Calculated properties

- Cu$_3$MnO$_6$ (Cmmm, orthorhombic): r2SCAN mean sphere-integrated spin moment per Mn atom 3.26 μ_B
- K2VSe3 (P-1): r2SCAN mean sphere-integrated spin moment per V atom 0.51 μ_B
- Ti$_2$MnPt (P4/mmm, tetragonal): r2SCAN mean sphere-integrated spin moment per Mn atom 2.96 μ_B